Computed values

We ran DFT (r2SCAN) on CuAl5Se8 (P-42m) and found that its CV at 50 K is 99 J/(mol K), its CV at 100 K is 195 J/(mol K), its CV at 200 K is 284 J/(mol K), its CV at 298 K is 316 J/(mol K), its CV at 600 K is 340 J/(mol K) and its CV at 1000 K is 346 J/(mol K).